DFT (PBE) gives Ir3Cu3Al2 in R-3m a unit cell volume (hexagonal axes, Z = 3) of 333.6 Å³.
DFT (r2SCAN) predicts that PtSc2O4 in I4/mmm has a cell volume V of 163.1 Å³, a number of atoms in the cell of 14 and a volume per atom of 11.65 Å³.
revTPSS gives Pb4SnSeTe4 in R3m a volume of the unit cell (hexagonal axes, Z = 3) of 976.7 Å³ and a volume per atom of 32.56 Å³.
r2SCAN+rVV10 predicts that IrZn4Cd11Te16 in I-42m, #121 has a unit cell volume of 2072 Å³, a number of atoms in the cell of 64 and a volume per atom of 32.38 Å³.
DFT (r2SCAN) gives Pb3V2O8 in P21/c a conventional cell volume (Z = 2) of 403.3 Å³.
WC predicts that BSi2P in I-42d, #122 has a volume of the unit cell of 242.4 Å³ and a number of formula units Z of 4.
HSE12s predicts that Cu3SbTe4 in I-42m, #121 has a unit-cell volume of 454.1 Å³ and a number of formula units Z of 2.
PET-OMAD-S (machine-learned potential) gives L12 Pb3La in Pm-3m, #221 a cell volume V of 118.0 Å³ and a number of atoms in the cell of 4.
DFT (r2SCAN) predicts that V2TiNa2Se6 in P-1, #2 has a cell volume (22 atoms) of 488.0 Å³.
hybrid DFT (HSE06) gives Hf3Ti3CuTe2 in P-62m a volume of the unit cell of 174.0 Å³, a number of formula units Z of 1 and a volume per atom of 19.34 Å³.
SCAN+rVV10 gives gamma-H4NI a conventional cell volume of 157.4 Å³ and a number of formula units Z of 2.
DFT (r2SCAN) predicts that Ni2NaSi2 in I4/mmm, #139 has a volume of the conventional unit cell (Z = 2) of 145.0 Å³.